1. LaFeCoC2 in I-4m2: r²SCAN critical temperature T$_c$ (Coulomb pseudopotential μ* = 0.10) 0.00 K, critical temperature T$_c$ (Coulomb pseudopotential μ* = 0.16) 0.00 K
2. NbB3 in C2/c: GGA-PBEsol critical temperature T$_c$ (Coulomb pseudopotential μ* = 0.10) 1.7 K, critical temperature T$_c$ (Coulomb pseudopotential μ* = 0.16) 0.24 K
3. Ta$_2$Se in P4/nmm: r²SCAN critical temperature T$_c$ (Coulomb pseudopotential μ* = 0.10) 10 K, critical temperature T$_c$ (Coulomb pseudopotential μ* = 0.16) 7.3 K
4. NiTiP in Pnma: r²SCAN critical temperature T$_c$ (Coulomb pseudopotential μ* = 0.10) 0.86 K, critical temperature T$_c$ (Coulomb pseudopotential μ* = 0.16) 0.00 K
5. zirconium dodecaboride in Fm$\bar{3}$m: r²SCAN critical temperature T$_c$ (Coulomb pseudopotential μ* = 0.10) 7.1 K, critical temperature T$_c$ (Coulomb pseudopotential μ* = 0.16) 3.7 K